{"compound": "antiperovskite Mn₃AgN", "space_group": "Pm3̄m, No. 221", "method": "HSE06 hybrid DFT", "remark": "not the ground state", "cell volume (Z = 1) [Å³]": 67.54, "volume per atom [Å³]": 13.51}
{"compound": "Hf₂TaW₃Sn₂", "space_group": "Cm, No. 8", "method": "PET-OMat-S (machine-learned potential)", "cell volume [Å³]": 616.4, "number of atoms in the cell": 32}